DFT results

We ran r²SCAN on trigonal Li13GaNb14O28 (P-3) and found that its unit-cell volume (Z = 1) is 548.8 Å³.

We ran RPBE on YCo2Ge2 (I4/mmm) and found that its unit-cell volume (10 atoms) is 162.7 Å³.